Simulation summary

According to PET-OMat-S (machine-learned potential), Sc2InSe in P63/mmc has an arithmetic mean of the Voigt and Reuss shear moduli of 29.48 GPa, a modulus of elasticity (Hill average) of 77.06 GPa, an elastic tensor component C11 of 91.01 GPa, an elastic tensor component C12 of 47.27 GPa, an elastic tensor component C13 of 55.00 GPa and an elastic tensor component C33 of 106.3 GPa.
According to MACE-MPA-0 (machine-learned potential), Sr2PbGeO4 in Pmm2 (remark: doubtful: it relaxed to a cell whose proportions differ from the given one's by over 8%) has an arithmetic mean of the Voigt and Reuss shear moduli of 11.63 GPa, a modulus of elasticity (Hill average) of 29.54 GPa, a maximum phonon frequency at Γ (simulation cell) of 705.9 cm^-1, a mixing enthalpy with respect to Pmmn SrGeO2 and Pmmn SrPbO2 of -7.824 meV atom⁻¹, a νH of 0.270 and a longitudinal acoustic velocity (polycrystalline average) of 2.754 km s⁻¹.